DFT results

amorphous Si$_{0.78}$B$_{0.22}$O$_{x}$N$_{y}$ (N/(N+O) = 0.43) by r2SCAN+rVV10 (remark: a learned potential made the glass) => mean Z*_B 2.13 e, mean Z*_N -2.12 e, mean Z*_O -1.76 e, mean Z*_Si 3.22 e
amorphous Si79B21 oxide by r2SCAN+rVV10 (remark: a learned potential made the glass; the cells have voids) => mean Z*_B 2.20 e, mean Z*_O -1.58 e, mean Z*_Si 3.21 e
amorphous Si$_{0.71}$Ca$_{0.19}$B$_{0.1}$O$_{x}$N$_{y}$ (N/(N+O) = 0.71) by r2SCAN+rVV10 (remark: a learned potential made the glass) => mean Z*_B 1.89 e, mean Z*_Ca 2.42 e, mean Z*_N -2.30 e, mean Z*_O -1.99 e, mean Z*_Si 3.12 e
amorphous As$_{16}$S$_{26}$Se$_{48}$Te$_{10}$ by r2SCAN+rVV10 (remark: a learned potential made the glass) => mean Z*_As 1.76 e, mean Z*_S -0.79 e, mean Z*_Se -0.33 e, mean Z*_Te 0.89 e